We ran r²SCAN on Cu13Ge2 in P-1 and found that its EFG V_zz (Ge) is 3.94 ×10²¹ V/m², its EFG asymmetry parameter η at the Ge site is 0.48, its magnitude of e²qQ/h at the Ge site is 18.7 MHz and its highest nuclear quadrupole resonance frequency of germanium is 3.05 MHz.
When SrSn2 in R-3m is calculated with r²SCAN, the EFG V_zz (Sr) is -3.00 ×10²¹ V/m², the EFG asymmetry parameter η at the Sr site is 0.00, the magnitude of e²qQ/h at the Sr site is 22.2 MHz, the highest nuclear quadrupole resonance frequency of strontium is 3.69 MHz, the EFG V_zz (Sn) is -12.6 ×10²¹ V/m² and the EFG asymmetry parameter η at the Sn site is 0.00.
We ran r²SCAN on HfTiCu4Al2 in P4/mmm and found that its EFG V_zz (Hf) is -3.13 ×10²¹ V/m², its EFG asymmetry parameter η at the Hf site is 0.00, its magnitude of e²qQ/h at the Hf site is 255 MHz, its highest nuclear quadrupole resonance frequency of hafnium is 54.7 MHz, its EFG V_zz (Ti) is 0.69 ×10²¹ V/m² and its EFG asymmetry parameter η at the Ti site is 0.00.
When V4InGaN2 in P-6m2 is calculated with r²SCAN, the EFG V_zz (In) is -22.0 ×10²¹ V/m², the EFG asymmetry parameter η at the In site is 0.00, the magnitude of e²qQ/h at the In site is 410 MHz, the highest nuclear quadrupole resonance frequency of indium is 68.4 MHz, the EFG V_zz (Ga) is -14.6 ×10²¹ V/m² and the EFG asymmetry parameter η at the Ga site is 0.00.
We ran r²SCAN on Sc3Mg2In in P4/mmm and found that its EFG V_zz (Mg) is 0.51 ×10²¹ V/m², its EFG asymmetry parameter η at the Mg site is 0.04, its magnitude of e²qQ/h at the Mg site is 2.47 MHz, its highest nuclear quadrupole resonance frequency of magnesium is 0.740 MHz, its EFG V_zz (In) is -6.20 ×10²¹ V/m² and its EFG asymmetry parameter η at the In site is 0.23.
We ran r2SCAN+U on Ra2La2Cu2Ti2O11 in P4/mmm and found that its EFG V_zz (Ra) is 7.83 ×10²¹ V/m², its EFG asymmetry parameter η at the Ra site is 0.00, its EFG V_zz (Cu) is -9.94 ×10²¹ V/m², its EFG asymmetry parameter η at the Cu site is 0.00, its magnitude of e²qQ/h at the Cu site is 52.9 MHz and its highest nuclear quadrupole resonance frequency of copper is 26.4 MHz.
When Cs2ZrBr5Cl in I4mm is calculated with r2SCAN+rVV10, the EFG V_zz (Cs) is 1.05 ×10²¹ V/m², the EFG asymmetry parameter η at the Cs site is 0.14, the magnitude of e²qQ/h at the Cs site is 0.087 MHz, the highest nuclear quadrupole resonance frequency of cesium is 0.019 MHz, the EFG V_zz (Zr) is -1.97 ×10²¹ V/m² and the EFG asymmetry parameter η at the Zr site is 0.00.
We ran r2SCAN+rVV10 on Cs2IrI2Cl4 in I4/mmm and found that its EFG V_zz (Cs) is 1.89 ×10²¹ V/m², its EFG asymmetry parameter η at the Cs site is 0.00, its magnitude of e²qQ/h at the Cs site is 0.157 MHz, its highest nuclear quadrupole resonance frequency of cesium is 0.034 MHz, its EFG V_zz (I) is 59.6 ×10²¹ V/m² and its EFG asymmetry parameter η at the I site is 0.00.
We ran r2SCAN+rVV10 on Ca3PbCl8 in R-3m and found that its EFG V_zz (Ca) is 1.73 ×10²¹ V/m², its EFG asymmetry parameter η at the Ca site is 0.16, its magnitude of e²qQ/h at the Ca site is 1.71 MHz, its highest nuclear quadrupole resonance frequency of calcium is 0.365 MHz, its EFG V_zz (Pb) is 12.6 ×10²¹ V/m² and its EFG asymmetry parameter η at the Pb site is 0.00.
We ran r²SCAN on Hf3Ti2Sn in Cmmm and found that its EFG V_zz (Ti) is 2.02 ×10²¹ V/m², its EFG asymmetry parameter η at the Ti site is 0.64, its magnitude of e²qQ/h at the Ti site is 12.1 MHz, its highest nuclear quadrupole resonance frequency of titanium is 2.47 MHz, its EFG V_zz (Sn) is -5.18 ×10²¹ V/m² and its EFG asymmetry parameter η at the Sn site is 0.88.
When Y8Si3PTe3 in R-3m is calculated with r2SCAN+rVV10, the EFG V_zz (Si) is 0.49 ×10²¹ V/m², the EFG asymmetry parameter η at the Si site is 0.22, the EFG V_zz (P) is 0.39 ×10²¹ V/m², the EFG asymmetry parameter η at the P site is 0.00, the EFG V_zz (Te) is -3.22 ×10²¹ V/m² and the EFG asymmetry parameter η at the Te site is 0.45.
We ran r2SCAN+rVV10 on UO2(OH)2 in Pbca and found that its EFG V_zz (U) is 96.4 ×10²¹ V/m², its EFG asymmetry parameter η at the U site is 0.19, its EFG V_zz (H) is 3.43 ×10²¹ V/m², its EFG asymmetry parameter η at the H site is 0.06, its magnitude of e²qQ/h at the H site is 0.237 MHz and its highest nuclear quadrupole resonance frequency of hydrogen is 0.181 MHz.